| Crystal | Symmetry | Method | Remark | Result |
|---|---|---|---|---|
| tetragonal AlCd₂AuS₄ | I-42m | PBEsol | - | volume of the unit cell 359.6 Å³; number of formula units Z 2; volume per atom 22.47 Å³ |
| monoclinic Bi₅ZnBa₄ | C2/m | HSE06 | - | unit-cell volume (20 atoms) 764.8 Å³ |
| triclinic VNb₃O₁₀ | P1 | PBEsol | - | volume of the conventional unit cell 300.4 Å³; number of formula units Z 1 |
| orthorhombic CuUKS₃ | Cmcm | CHGNet 0.3.0 (machine-learned potential) | - | cell volume V (Z = 4) 568.5 Å³ |
| rhombohedral NbGaS₄ | R-3m | PET-MAD-S 1.6 (machine-learned potential) | - | unit cell volume (hexagonal axes, 18 atoms) 346.3 Å³ |
| tetragonal AuBaSi₂Ge | I4mm | r²SCAN+D3(BJ) | - | conventional cell volume 210.7 Å³; number of atoms in the cell 10; volume per atom 21.07 Å³ |
| tetragonal AlCuTi₂ | I4/mmm | MACE-MPA-0 (machine-learned potential) | - | cell volume V 123.0 Å³; number of formula units Z 2 |
| trigonal NbSi₇C₈ | P3m1 | SevenNet-l3i5 (machine-learned potential) | - | unit cell volume 174.8 Å³; number of atoms in the cell 16 |
| SrCa2Co3N3 | P42/mmc | r2SCAN | - | unit cell volume 279.5 Å³; number of formula units Z 2 |
| orthorhombic Fe₄ZrGe₂ | Pnnm | r2SCAN | - | cell volume 199.5 Å³; number of formula units Z 2 |
| monoclinic Pd₂RbCs₃C₄ | Cm | PET-OMAD-S (machine-learned potential) | - | volume of the unit cell 552.5 Å³; number of formula units Z 2 |
| rhombohedral BiMg₂N | R-3m | HSE06 | - | unit cell volume (hexagonal axes, Z = 3) 209.1 Å³ |
| orthorhombic Cd₃Ag₄Li₄ | Immm | r2SCAN | - | volume of the conventional unit cell (22 atoms) 381.5 Å³ |
| monoclinic GaAl₂As₂Bi | Cm | PBEsol | - | unit cell volume (Z = 2) 305.7 Å³; volume per atom 25.47 Å³ |
| monoclinic In₄Al₂Ba₃ | C2/m | PBEsol | - | unit-cell volume 557.3 Å³; number of formula units Z 2 |
| rhombohedral Pb₃HgS₃Se | R3m | HISS | - | unit cell volume (hexagonal axes) 609.0 Å³; number of formula units Z 3 |
| tetragonal HfGe₃O₈ | I4/mmm | r2SCAN | - | unit cell volume 227.6 Å³; number of atoms in the cell 24 |
| IrAl | R-3m | LAK | - | cell volume V (hexagonal axes) 81.19 Å³; number of formula units Z 3 |
| w-BN | P63mc | LDA | - | cell volume 23.01 Å³; number of formula units Z 2 |
| monoclinic HgPb₂SeS₂ | C2/c | HSE06 | - | cell volume V (24 atoms) 649.3 Å³ |
| monoclinic Ga₂InAsTe₃ | Cm | r²SCAN+rVV10 | - | volume of the conventional unit cell (Z = 2) 421.4 Å³ |
| monoclinic Co₃IrRu₂Ta₂ | C2/m | HISS+SOC | - | cell volume V 212.8 Å³; number of atoms in the cell 16 |
| Cs2PbCdBr5Cl | P4/mmm | PBE | - | cell volume (Z = 1) 384.4 Å³; volume per atom 38.44 Å³ |
| rhombohedral Mn₃ZnTe₄ | R3m | HSE06 | not the ground state | unit-cell volume (hexagonal axes) 767.8 Å³; number of atoms in the cell 24 |